Computed values

NaNpCO5 (space group Pmn21), (100) surface, 12.2 Å film by HSEsol => surface ionization potential (IP) 3.8 eV
monoclinic SnHgAg₂TeSe₃ (space group Cm) by r2SCAN with spin–orbit coupling (remark: The undoped crystal's own electrons and holes change the coefficient by 10 μV/K or more up to 10¹⁹ per cm³ at 300 K, up to 10²⁰ at 600 K and up to 10²⁰ at 900 K, and the second set's often at heavier doping and lower temperature too. Those values, of which some even have their sign reversed, hang on the gap, and on giving electrons and holes the same relaxation time. r2SCAN can close a real gap. HSE06 gives these bands a gap of 0.23 eV) => Seebeck coefficient α (undoped, direction of maximum σ, T = 300 K) 7 uV/K, Seebeck coefficient α (undoped, direction of maximum σ, T = 600 K) 23 uV/K, Seebeck coefficient α (undoped, direction of maximum σ, T = 900 K) 17 uV/K, thermoelectric power of the undoped crystal along its second-best conducting axis at 300 K -64 uV/K, thermoelectric power of the undoped crystal along its second-best conducting axis at 600 K -68 uV/K, thermoelectric power of the undoped crystal along its second-best conducting axis at 900 K -88 uV/K
triclinic CsPO₂S (space group P1̄) by GLLB-SC => calculated E_g,dir − E_g (GLLB-SC) 0.00 eV
monoclinic ordered Sr₀.₇₅Ca₀.₂₅Ag₂ (space group Cm) by r2SCAN => ρ 6.475 g/cm^3, avg. NN distance r_NN 2.943 Å, cell length a 9.504 Å, b-axis lattice constant 7.623 Å, unit-cell edge length c 9.484 Å, cell angle beta (conventional cell) 119.5 deg
3R-CuScO₂, biaxial ε_∥ = +1.5%, (112̄0) plane by vdW-DF3-opt1 => minimum optical phonon frequency ω_min at the Γ point (imaginary modes negative) 135.1 1/cm
trigonal BiMg₂SrSb (space group P3m1) by r2SCAN => ordinary index of refraction n_o (E ⊥ c) 3.048, refractive index n_c (E ∥ c) 3.047
cubic Gd₂Ge₂O₇ (space group Fd3̄m) by r2SCAN => ρ 7.58 g/cm^3, E_compound − E_competing phases 10 meV atom⁻¹, cohesive energy 6.02 eV per atom [measured: Gd2Ge2O7 (phase not stated): density 6.7 g/cm³]
hexagonal Rh₃BaB₂ (space group P6/mmm) by r2SCAN => ΔH_f -0.5 eV per atom
orthorhombic HgBaSe₂ (space group Pmc2₁), Se-site vacancy, Wyckoff site 2a, x = 0, y = 0.23, z = 0.62 by DD-RSH-CAM (remark: further charges may be stable) => transition level (+2/0) above E_v 1.34 eV, transition level (+2/0) below E_c 0.57 eV, transition level (0/−2) above E_v 1.42 eV, transition level (0/−2) below E_c 0.48 eV
orthorhombic UAg₃Cl₈ (space group C222) by r2SCAN+U => ΔH_f -1.2 eV per atom
cubic AuBa₂Sb (space group Fm3̄m), CB electrons by r2SCAN with spin–orbit coupling (remark: The undoped crystal's own electrons and holes change the coefficient by 10 μV/K or more up to 10¹⁹ per cm³ at 900 K, and the second set's often at heavier doping and lower temperature too. Those values hang on the gap, and on giving electrons and holes the same relaxation time. r2SCAN usually makes a gap too narrow. HSE06 gives these bands a gap of 0.90 eV) => thermoelectric power (TEP) at 600 K with doping of 1e+18 per cubic centimetre -591 uV/K, thermoelectric power (TEP) at 600 K with doping of 1e+19 per cubic centimetre -395 uV/K, thermoelectric power (TEP) at 600 K with doping of 1e+20 per cubic centimetre -210 uV/K, thermoelectric power (TEP) at 600 K with doping of 1e+21 per cubic centimetre -77 uV/K
triclinic Co₂La₇SrLiO₁₆ (space group P1) by r2SCAN+U => main component V_zz of the EFG tensor at Li 0.044 ×10²¹ V/m², EFG asymmetry parameter η at the Li site 0.47, size of the Li NMR quadrupolar coupling C_Q 0.043 MHz, highest nuclear quadrupole resonance frequency of lithium 0.022 MHz, main component V_zz of the EFG tensor at Sr 3.23 ×10²¹ V/m², EFG asymmetry parameter η at the Sr site 0.58
rhombohedral AlLi₃H₆ (space group R3̄) by r2SCAN => highest polar LO phonon frequency 1574 1/cm
rhombohedral Tl₅Na₃I₈ (space group R3̄m) by r2SCAN+rVV10 => mean net atomic charge of Na from Bader analysis 0.87 e, mean net atomic charge of Tl from Bader analysis 0.58 e, mean net atomic charge of I from Bader analysis -0.69 e
rhombohedral Mo₂TaTi₂ (space group R3̄m) by r2SCAN => main component V_zz of the EFG tensor at Ti -0.31 ×10²¹ V/m², EFG asymmetry parameter η at the Ti site 0.00, size of the Ti NMR quadrupolar coupling C_Q 1.83 MHz, highest nuclear quadrupole resonance frequency of titanium 0.392 MHz, main component V_zz of the EFG tensor at Ta 5.23 ×10²¹ V/m², EFG asymmetry parameter η at the Ta site 0.00
trigonal Ta₂FeS₄ (space group P3̄m1) by HSE06 => calculated VBM–CBM gap 0.0 eV
triclinic C₁₁H₁₅NO₃ (space group P1̄) by r2SCAN+rVV10 shifted to the HSE06 gap => static refractive index n(0) 1.69, electronic part of the relative permittivity (ε_el) 2.86, 589 nm refractive index 1.73, static electronic birefringence 0.260, birefringence at 589 nm 0.307, reciprocal dispersive power 26
orthorhombic SnCuCa (space group Pnma) by r2SCAN => minimum copper–tin bond distance d_min 2.65 Å, minimum calcium–copper bond distance d_min 3.13 Å
monoclinic PuUY₂P₄ (space group P2/m) by r2SCAN => minimum uranium–phosphorus bond distance d_min 2.82 Å, minimum yttrium–phosphorus bond distance d_min 2.84 Å, minimum plutonium–phosphorus bond distance d_min 2.86 Å
orthorhombic InMnYS₃ (space group Pnma) by r2SCAN+rVV10 => average atomic basin volume of yttrium from Bader analysis 14.2 Å³, average atomic basin volume of manganese from Bader analysis 12.7 Å³, average atomic basin volume of indium from Bader analysis 28.7 Å³, average atomic basin volume of sulfur from Bader analysis 30.7 Å³
orthorhombic VCdO₃Cl (space group Pnma) by r2SCAN => electron effective mass for density of states calculations 15 m_e, conduction band effective density of states N_c at 300 K 1.4e+21 per cm³, ΔE to next CB 0.00 eV, effective mass (holes) 5.5 m_e, m*_DOS,h 12 m_e, effective density of states in the valence band at 300 K 1e+21 per cm³
orthorhombic SnNi₄ (space group Imma) by r2SCAN => product of resistivity and electron mean free path along the least favourable axis 15.0 ×10⁻¹⁶ Ω m², spin polarization of the current 53 %
AgCd2GaTe4 (space group I-42m), +0.5% biaxial strain in the (001) plane by PET-OMAD-S (machine-learned potential) => minimum optical phonon frequency ω_min at the Γ point (imaginary modes negative) 37.34 1/cm
monoclinic Ti₅Te₆Se₂ (space group C2/m) by r2SCAN+rVV10 => titanium 3d density of states at the Fermi energy per eV per titanium atom 0.78, tellurium 5s density of states at the Fermi energy per eV per tellurium atom 0.005, tellurium 5p density of states at the Fermi energy per eV per tellurium atom 0.097, selenium 4p density of states at the Fermi energy per eV per selenium atom 0.075
tetragonal SbVO₄ (space group I4₁md), neutral vanadium-site vacancy, simulation box of 24 atoms by sX-LDA => calculated gap between the highest occupied and lowest unoccupied levels 2.257 eV, total spin moment per cell 3 μ_B, largest on-site spin moment 1.285 μ_B
monoclinic GaMg₃Ba (space group P2₁/m) by r2SCAN => interband contribution to ε_2 at 0.5 eV 59, interband contribution to ε_2 at 0.75 eV 40, interband contribution to ε_2 at 1 eV 31, interband contribution to ε_2 at 1.25 eV 27, interband contribution to ε_2 at 1.5 eV 25, interband contribution to ε_2 at 2 eV 27
monoclinic AuCu₆Pt₃ (space group P2₁/m) by r2SCAN => product of resistivity and electron mean free path along the least favourable axis 13.9 ×10⁻¹⁶ Ω m²
orthorhombic RuPuB₄ (space group Cmmm), +3% uniaxial deformation along [010] by PBEsol (remark: not the ground state) => longest B bond length in the first coordination shell 1.895 Å, average lateral strain -0.562 %
CsSiB3O7 (space group Pna21) by r2SCAN => dominant Raman mode frequency 246 1/cm, integrated intensity of the strongest Raman line as a percentage of the total 11, Raman scattering efficiency S of the strongest mode 8.8 ×10⁻⁹ per cm per sr, total Raman scattering efficiency S 80 ×10⁻⁹ per cm per sr, mean optical dielectric constant 2.41
YMn4B (space group P6/mmm) by r2SCAN => real dielectric function ε_1(633 nm) 1.2, absorptive part ε_2 of the complex permittivity for 633 nm light 19
trigonal ZnNiSb₂ (space group P3̄m1) by r2SCAN => real dielectric function ε_1(633 nm) -14, absorptive part ε_2 of the complex permittivity for 633 nm light 21
monoclinic Al₂Ca₂SiO₇ (space group P2₁), at 300 kelvin by r2SCAN => a-axis lattice thermal conductivity of a single 100 nm grain 1.4 W/m-K, grain-interior phonon thermal conductivity parallel to b at 100 nm grain size 2.0 W/m-K, c-axis κ_ph within one 100 nm crystallite 2.0 W/m-K